Computed values

| formula | symmetry | system | functional | remark | result |
|---|---|---|---|---|---|
| O1 Se1 Sr1 Zn1 | Cmc2<sub>1</sub>, #36 | - | r2SCAN | - | average energy of the polar longitudinal-optic modes 37 meV |
| La5 Mg4 Sr1 | P4/mmm, #123 | - | r2SCAN | - | partial DOS of Sr 4d states at E<sub>F</sub> per eV and Sr atom 0.38; partial DOS of La 5d states at E<sub>F</sub> per eV and La atom 1.15; partial DOS of La 4f states at E<sub>F</sub> per eV and La atom 0.093 |
| Y2ScInN4 | P4/mmm | -1.5% biaxial strain in the (001) plane | r2SCAN | without LO-TO splitting | highest-frequency Γ mode without LO–TO splitting 501 cm⁻¹ |
| Ca1 N2 O1 W1 | P1, #1 | - | r2SCAN | - | Pugh ratio (K/G) 1.78; longitudinal sound velocity 6.07 km/s; transverse speed of sound 3.44 km/s; v<sub>m</sub> 3.82 km/s; Debye temperature 495 K; minimum lattice thermal conductivity κ<sub>min</sub> 1.4 W/(m K) |
| Cs7Mo3O13 | P-1 | - | r²SCAN+U | - | E<sub>f</sub> -2.1 eV per atom |
| C5 Ta3 Zr2 | C2/m, #12 | Ge<sub>C</sub> center (site 3 of 3), 1 of 15 replaced | r2SCAN | - | density of electronic states g(E) within roughly 0.4 eV on either side of the Fermi level 0.273 states/eV per atom |
| H<sub>3</sub>Sn<sub>2</sub>PCO<sub>3</sub>Cl<sub>2</sub> | P-1, #2 | - | rVV10 | - | calculated largest E<sub>g</sub> near the Fermi energy 3.278 eV; calculated energy gap between occupied and unoccupied states 3.278 eV |
| Ac2 Lu2 S1 Te5 | Cm, #8 | biaxially strained by -0.8% in the (010) plane | r2SCAN | - | unit-cell edge length a 13.85 angstrom; lattice constant b 4.329 angstrom; lattice constant c 10.89 angstrom; volumetric mass density 7.500 g/cm³; ⟨d<sub>NN</sub>⟩ 2.988 angstrom; minimum first-shell coordination distance d<sub>min</sub> of Te 2.922 angstrom |
| Cu2 Ni1 O3 | Pmmn, #59 | for T = 300 K | r²SCAN+U | - | κ<sub>ph</sub> 19 W/(m K); κ<sub>lat</sub> without phonon-isotope scattering 20 W/(m K); lattice thermal conductivity of a polycrystal with 100 nm grains 9.5 W/(m K); thermal diffusivity of the lattice 5.7 mm²/s; isochoric heat capacity per unit volume 3.43 MJ/(m³ K); heat-capacity-weighted phonon–phonon linewidth in per cent of frequency 1.6 |
| Nb1 P2 S8 | P-4n2, #118 | - | r2SCAN | - | basal-plane hole effective mass 30 mₑ; m*<sub>h</sub>,∥c 1.5 mₑ |
| GaSbTe3 | P21/m | - | r²SCAN+rVV10 | - | first-neighbor distance r(Ga–Te) 2.58 angstrom; first-neighbor distance r(Sb–Te) 2.88 angstrom |
| Al1 Sc3 | Pm-3m, #221 | - | r2SCAN | - | partial DOS of Sc 3d states at E<sub>F</sub> per eV and Sc atom 0.86; partial DOS of Al 3p states at E<sub>F</sub> per eV and Al atom 0.17 |
| TiPtSi | Pnma | (112) surface | r²SCAN+rVV10 | - | workfunction 4.7 eV |
| cubic perovskite barium metaplumbate | - | - | SCAN | - | density of electronic states g(E) within roughly 0.2 eV on either side of the Fermi level 0.411 states/eV per atom |
| Br4 K10 O3 | I4/mmm, #139 | - | r²SCAN+rVV10 | - | basal-plane hole effective mass 1.3 mₑ |
| As1 F1 Mn1 Sr1 | P4/nmm, #129 | - | r2SCAN | - | rms vibrational amplitude of strontium along a single axis at T = 0 K 0.042 angstrom; rms vibrational amplitude of manganese along a single axis at T = 0 K 0.046 angstrom; rms vibrational amplitude of arsenic along a single axis at T = 0 K 0.042 angstrom; rms vibrational amplitude of fluorine along a single axis at T = 0 K 0.062 angstrom |
| 2H-molybdenum diselenide | - | - | rev-vdW-DF2 | - | magnetic moment 0.0 μB/atom |
| Al5 Pd1 Ti4 | P4/mmm, #123 | - | r2SCAN | - | ħω_p 3.24 eV; root-mean-square Fermi velocity 3.15 ×10⁵ m/s; resistivity–mean free path product (ρλ) 16.2 ×10⁻¹⁶ Ω m²; smallest principal plasma frequency 2.48 eV; ω<sub>p</sub>,max 3.56 eV; figure of merit ρλ along the optimal transport axis 13.7 ×10⁻¹⁶ Ω m² |
| Co2ZnGa | I4/mmm | - | r2SCAN | - | E<sub>f</sub> -0.1 eV per atom |
| Ba1 O4 Sr1 Tc1 | I4mm, #107 | - | r2SCAN | - | magnetic moment 0.0 μB/atom |
| Ca3Ti2O7 | Cmc21 | - | HSEsol | - | atomic volume 12 Å3/atom |
| Ag4 Au3 Pd1 | C2/m, #12 | - | r2SCAN | - | elastic constant C<sub>44</sub> 33.8 GPa; elastic constant C<sub>55</sub> 30.2 GPa; elastic constant C<sub>66</sub> 29.6 GPa; elastic constant C<sub>15</sub> 11.1 GPa; elastic constant C<sub>25</sub> -6.8 GPa; elastic constant C<sub>35</sub> -6.8 GPa |
| Mg(ClO<sub>4</sub>)<sub>2</sub> (magnesium perchlorate) | P2<sub>1</sub>/c, #14 | (001) surface plane, top layer a half-occupied layer of O, then a half-occupied layer of O, a half-occupied layer of Cl, a half-occupied layer of O, a half-occupied layer of O and Mg | r2SCAN | - | vertical relaxation of surface oxygen (negative towards the centre of the slab) -1.28 angstrom |
| hafnon (hafnium silicate) | - | N<sub>O</sub>-F<sub>O</sub> associate | r2SCAN | F_O–N_O(+5) may not be converged; the host may rearrange around F_O–N_O(+5) | metastable (5+/4+) transition level above the valence band -0.18 eV |
| GaAsO4 | C2221 | - | r²SCANh | - | magnetic moment 0.0 μB/atom |
| O8 Tl1 V1 W2 | P-3m1, #164 | - | r²SCAN+U | - | electron DOS mass m<sub>de</sub> 15 mₑ; 300 K effective density of conduction-band states N<sub>C</sub> 1.4e+21 per cm³; energy offset of the next same-spin conduction band 1.01 eV; hole eff. mass 6.2 mₑ; valence band DOS mass 11 mₑ; N<sub>V</sub> (300 K) 8.7e+20 per cm³ |
| C<sub>6</sub>H<sub>9</sub>NO<sub>7</sub>S | P-1, #2 | - | r²SCAN + spin-orbit coupling | - | valence-band spin splitting 0.00 meV; spin-splitting coefficient α<sub>VB</sub> 0.00 eV Å; conduction-band spin splitting 0.00 meV; SOC-induced spin-splitting parameter α (conduction band) 0.00 eV Å |
| Cu2ZnSnS4 | I-4 | -4.5% uniaxial strain along [001] | vdW-DF2 | - | energy relative to the unstrained structure 5.909 meV atom⁻¹; uniaxial tensile stress (negative in compression) -1.773 GPa |
| HfZrN | P3m1 | - | r2SCAN | - | size of the Zr NMR quadrupolar coupling C<sub>Q</sub> 4.09 MHz; highest NQR transition frequency for Zr 1.23 MHz; electric field gradient (EFG) V<sub>zz</sub> at nitrogen nuclei -0.37 ×10²¹ V/m²; η<sub>Q</sub>(N) 0.00; size of the N NMR quadrupolar coupling C<sub>Q</sub> 0.181 MHz; highest NQR transition frequency for N 0.136 MHz |
| Hg3 Se1 Te3 Zn1 | R3m, #160 | - | PBEsol | - | lowest ω<sub>opt</sub>(Γ) (< 0 if imaginary) 17.76 cm⁻¹ |
| Cr4OF11 | C2 | - | HSE06 | - | max abs(m) in Cr atomic spheres 2.43 μB; max abs(m) in O atomic spheres 0.48 μB |
| Al-doped TiGe<sub>2</sub>(010)/Ge(001) interface (Al on Ge site) | - | 1.24×10¹⁴ cm⁻² | r2SCAN | the contact is strongly strained; an idealized interface; this method failed its lab check | segregation energy from bulk Ge -0.51 eV; ΔE<sub>seg</sub> (TiGe<sub>2</sub> bulk → interface) -0.06 eV; partitioning energy (bulk TiGe<sub>2</sub> minus bulk Ge) -0.44 eV |